First-principles data

Calculations on Li2CuBrCl2 (space group Cmc21) with r2SCAN yield an effective mass of electrons of 0.43 m_0.
Calculations on Ca2Y3Te6 (space group C2/m) with r2SCAN+rVV10 yield a reflectivity for light of wavelength 450 nm of 34 %, a reflectivity for light of wavelength 550 nm of 26 %, a reflectivity for light of wavelength 633 nm of 21 % and a reflectivity for light of wavelength 650 nm of 21 %.